Calculated properties

ScPt₃/InGaP₂(110) | r²SCAN with HSE06 band edges (remark: this method failed its lab check) | n-type Schottky barrier height 0.52 eV | p-type Schottky barrier height 1.21 eV
Mg2Hg (space group P4/nmm) | revTPSS | calculated bandgap energy 0.00 eV [experiment: Mg2Hg (phase not stated): band gap = 0 eV (a metal, no gap)]
Ba₂LaRuO₆ (space group No. 2), at 16 GPa | PBEsol (remark: not the ground state) | net magnetization 0.30 μB per atom
YH2 on InGaAs2(110) | r²SCAN with HSE06 band edges (remark: this method failed its lab check) | n-type Schottky barrier height -0.12 eV | p-type Schottky barrier height 0.64 eV
TiNbN2 (space group P4/mmm), Nb 3d core level, reference: niobium, in space group 229 | r2SCAN | binding energy relative to the Fermi level 204.34 eV | core-level shift (CLS) 2.04 eV | initial-state contribution to the binding energy shift 2.20 eV | final-state part of the XPS binding energy shift -0.16 eV
Mn3Fe3Co2Pt2 (space group P4mm) | BEEF-vdW (remark: doubtful: it relaxed to a cell whose proportions differ from the given one's by over 8%) | V/N 13.1 Å3/atom
SrCaTi₂O₆ (space group No. 26) | r2SCAN (remark: signs depend on the cell's orientation) | e15 6.35 C m⁻² | e24 5.95 C m⁻² | e31 0.83 C m⁻² | e32 4.07 C m⁻² | e33 6.11 C m⁻²
Y₂Mo₃O₁₂ (space group No. 113) | r2SCAN | B/G 1.98 | longitudinal wave velocity 5.37 km s⁻¹ | shear wave velocity 2.95 km s⁻¹ | Debye sound velocity v_D 3.29 km s⁻¹ | Debye temperature T_D 382 K | amorphous limit of the lattice thermal conductivity 0.95 W/m-K
K₂CuP₄O₁₂ (space group No. 9), (111̄) slab, top layer O, then O and KCu and, on the other side, top layer O, then O and K | r2SCAN | mean surface excess energy per unit area 0.38 J m-2 | azimuthally averaged mean surface stress (tensile > 0) 0.2 N/m
Mg₂Sn₃O₈ (space group No. 186) | r2SCAN | energy above hull (E_hull) 67 meV/atom | cohesive energy 4.91 eV atom⁻¹ | calculated density 5.61 g/cm³ | formation energy E_f calculated with spin–orbit coupling (SOC) -2.143 eV atom⁻¹
CrMn2Co3B3 (space group Pmma), double counting: fixed, bands: r2scan, kelvin: 600 | r²SCAN+DMFT at 600 K with a fixed double counting | spectral weight on magnetic ions normalised to the total at the poorer edge of the DMFT energy gap, assigned 0 if there is no gap or a broad band sets it 0.00 %
BiSnF₇ (space group No. 14) | r2SCAN | Bi 6s electron count per atom (filled states) 1.9 | occupied Bi 6s band centre relative to the VBM -6.83 eV | Bi 6p electron count per atom (filled states) 0.9 | occupied Bi 6p band centre relative to the VBM -4.16 eV | Sn 5s electron count per atom (filled states) 0.5 | occupied Sn 5s band centre relative to the VBM -6.60 eV
BeH₂ (space group No. 62) | r2SCAN | calculated bandgap energy 6.35 eV
LiTaO₂ (space group No. 194), temperature: 600 K | r2SCAN | lattice contribution to the thermal conductivity along a within one grain of size 100 nm 12 W/m-K | lattice contribution to the thermal conductivity along b within one grain of size 100 nm 12 W/m-K | single-grain lattice thermal conductivity κ_l (c axis, 100 nm grain) 1.8 W/m-K
RhTa3S6 (space group P6322) | r2SCAN (remark: metallic, and in good metals electrons carry most of the heat) | B/G 1.45 | longitudinal wave velocity 5.13 km s⁻¹ | shear wave velocity 3.07 km s⁻¹ | Debye sound velocity v_D 3.40 km s⁻¹ | Debye temperature T_D 391 K | amorphous limit of the lattice thermal conductivity 0.94 W/m-K
Ba₄Al₆O₁₃ (space group No. 217) | r2SCAN | modulus of elasticity in shear 32 GPa | elastic modulus (E) 85 GPa